Simulation summary

1. Nb2VMn8Al in No. 156: DFT-PBE unit cell volume (Z = 1) 151.1 Å³, volume per atom 12.59 Å³
2. YCuBi2 in No. 129: DFT-PBEsol conventional cell volume 190.2 Å³, number of atoms in the cell 8, volume per atom 23.77 Å³
3. double perovskite La2NiOsO6: DFT (r2SCAN) unit cell volume 247.4 Å³, number of atoms in the cell 20, volume per atom 12.37 Å³
4. MgCdZnO3 in No. 156: DFT-PBE cell volume 167.1 Å³, number of atoms in the cell 12
5. Ho2OsB6 in No. 55: DFT (r2SCAN) cell volume (36 atoms) 380.2 Å³
6. NiPt in No. 166: EAM (force field) cell volume V (hexagonal axes) 155.6 Å³, number of atoms in the cell 12
7. Ta11W in No. 65: N12 unit cell volume (Z = 2) 419.9 Å³
8. NaAg3ZrSe4 in P-43m: DFT (r2SCAN) unit cell volume 251.7 Å³, number of atoms in the cell 9